Computed values

formula & symmetry & case & functional & result \\
\hline
La2NiAu2 & C2/m, No. 12 & - & r2SCAN & distance between the nearest nickel and gold atoms 2.58 Å; distance between the nearest lanthanum and nickel atoms 2.94 Å \\
Li4Ga3Si3O12Cl & P-43n & - & r2SCAN & static relative permittivity 5.4 \\
Ac3CuMn2O9 & P-3m1 & - & r²SCAN+U & Cu 3d partial density of states at the Fermi level per eV per Cu atom 0.36; Mn 3d partial density of states at the Fermi level per eV per Mn atom 0.099; Ac 6d partial density of states at the Fermi level per eV per Ac atom 0.001; Ac 5f partial density of states at the Fermi level per eV per Ac atom 0.00; O 2p partial density of states at the Fermi level per eV per O atom 0.028 \\
BiAt & C2/m, No. 12 & Se incorporated on the Bi sublattice (3-fold site), substituted fraction x = 1/12 & rVV10 & calculated E_LUMO − E_HOMO 0.000 eV \\
chromium(III) oxide chloride & Pmmn, No. 59 & evaluated at temperature T = 600 K & r²SCAN+U+rVV10 & third-order anharmonic force in classically sampled thermal configurations as a percent of the harmonic force 20; percentage share of four-phonon interactions in the scattering of heat-conducting phonons 20; 100 × κC/(κP + κC) 1 \\
PNF2 & Cmc2_1, No. 36 & C incorporated on the N sublattice & r²SCAN+rVV10 with HSE06 band edges & ZPL position for electron capture by a center of charge 0 4.09 eV; Franck–Condon relaxation energy on electron trapping by the 0 charge state 1.18 eV; mean phonon energy ħω for electron capture at q = 0 98 meV; classical ΔEb for nonradiative electron capture at charge 0 1.79 eV; emission peak energy for radiative electron capture in charge state 0 2.91 eV; photoluminescence linewidth at 300 K for recombination of a conduction-band electron with the defect in charge state 0 0.82 eV \\
Sc3Co8Ni12P6 & Fm-3m, No. 225 & double counting: fixed, bands: pbesol, kelvin: 600 & PBEsol+DMFT at 600 K with a fixed double counting, paramagnetic & Eg (DMFT, paramagnetic) 0.0 eV; DFT+DMFT mass enhancement factor 1.44; DMFT Sommerfeld coefficient per mole of formula units 61.4 mJ/(mol K²); largest long-lived local moment along one axis in paramagnetic DMFT 0.23 μB; highest DMFT-calculated instantaneous local moment along the quantization axis 1.38 μB \\
Ca4Al6WO16 & I-43m & - & SCAN & enthalpy of formation -3.21 eV/atom \\